Computed values

Task: estimate the r2SCAN+rVV10 result for Ca3MgSe8Y3 [R-3m, No. 166].
Answer: average QTAIM charge of Ca 1.47 e, average QTAIM charge of Y 1.90 e, average QTAIM charge of Mg 1.69 e and average QTAIM charge of Se -1.48 e

Q: What does r2SCAN shifted to the HSE06 gap give for O6Se2Te [P2_1/c, No. 14]?
A: The refractive index extrapolated to infinite wavelength is 2.15, the ε∞ is 4.63, the RI at 589 nm is 2.29, the birefringence in the long-wavelength limit is 0.170, the birefringence (λ = 589 nm) is 0.204 and the Abbe value is 9.8.

Task: estimate the HSE result for tetragonal F6InKRb2.
Answer: calculated electronic band gap 7.63 eV

Task: estimate the Boltzmann equation in r2SCAN result for Ba2ZnO3 [C2/c].
Answer: relative coherence contribution to the lattice thermal conductivity at room temperature (BTE, r2SCAN) 20.53 %, highest-to-lowest directional ratio of lattice thermal conductivity κl at room temperature obtained by solving the BTE with r2SCAN force constants 1.22, 300 K lattice thermal conductivity (LTC) in the lowest-κ direction from r2SCAN Boltzmann transport calculations 1.79 W/(m K), ⟨Γ/ω⟩ (phonon BTE, r2SCAN, 300 K) 4.07 % and orientationally averaged κ_lat at room temperature from r2SCAN 1.94 W/(m K)

Q: What does GGA-PBEsol give for RuIr2Co [Pmmm] (spins parallel)?
A: The calculated electronic band gap is 0.00 eV.

Task: estimate the r2SCAN+rVV10 result for Cs3HgBr5 [Pnma].
Answer: average QTAIM charge of Cs 0.85 e, average QTAIM charge of Hg 0.66 e and average QTAIM charge of Br -0.64 e

Task: estimate the r²SCAN result for the (103) surface of Ta4MoFe [P4/mmm] (ending in Ta4MoFe over Ta4MoFe).
Answer: electron work function 4.69 eV

Task: estimate the MVS result for Al2GaH3K3Sb3 [Cm, No. 8].
Answer: effective mass of electrons 0.35 mₑ

Q: What does Boltzmann equation in r2SCAN, with Sr's mass set to 137.3 give for Sr3Ga3NbSi2O14 [P321] (temperature: 300, mass of: Sr, mass: 137.3)?
A: The coherence fraction κC/(κP + κC) at room temperature from r2SCAN BTE calculations with one element's mass modified is 28.19 %, the r2SCAN BTE 4ph share of heat-carrying phonon scattering at room temperature with mass substitution on one element is 15.8 %, the mean free path above which phonons carry half of the heat at room temperature (Boltzmann transport equation, r²SCAN, altered mass for one element) is 12.6 nm, the BTE-calculated LTC along the a axis at room temperature using r2SCAN with one element assigned a different mass is 1.37 W/(m K), the r2SCAN lattice thermal conductivity κ_lat in the b direction at room temperature from the Boltzmann transport equation with one element's mass altered is 1.37 W/(m K) and the κL along c at room temperature (r2SCAN BTE, mass of one atomic species changed) is 2.02 W/(m K).

Task: estimate the HSE result for C3N3Nb4Ta2 [P3m1, No. 156].
Answer: N(E) within ~0.4 eV of EF 0.316 states/eV per atom

Q: What does r²SCAN give for MgRh6Si4 [P-6m2]?
A: The N_4d(EF) of Rh in states/(eV·Rh atom) is 0.43 and the N_3p(EF) of Si in states/(eV·Si atom) is 0.14.

Task: estimate the r2SCAN+rVV10 result for Br3RbZn [Cmc2_1, No. 36].
Answer: E_hull 9 meV per atom, cohesive energy per atom 2.82 eV per atom and density 4.04 g/cm3

Q: What does r2SCAN+U+rVV10 give for Cl6Cs2IMn [I4/mmm, No. 139]?
A: The effective hole mass parallel to the ab plane is 0.80 mₑ and the hole effective mass along c is 32 mₑ.

Q: What does r2SCAN+rVV10 give for La3SiTe2 [Immm]?
A: The plasma frequency is 3.23 eV, the RMS Fermi velocity is 5.94 ×10⁵ m/s, the product of resistivity and mean free path is 28.5 ×10⁻¹⁶ Ω m², the plasma frequency along the direction where it is lowest is 3.01 eV, the largest principal plasma frequency is 3.48 eV and the ρλ along the most favorable axis is 25.3 ×10⁻¹⁶ Ω m².

Task: estimate the r2SCAN+rVV10 result for Hf2La2O5Te2 [I4/mmm, No. 139].
Answer: cv at 298 K 0.243 J g⁻¹ K⁻¹

Q: What does r2SCAN+U give for H2Mn2O5S [Pnma, No. 62]?
A: The Mn-site Vzz is -5.15 ×10²¹ V/m², the electric field gradient asymmetry η at the manganese nucleus is 0.97, the absolute value of the nuclear quadrupole coupling constant of manganese is 41.1 MHz, the highest NQR transition frequency for Mn is 10.9 MHz, the H-site Vzz is 4.27 ×10²¹ V/m² and the electric field gradient asymmetry η at the hydrogen nucleus is 0.02.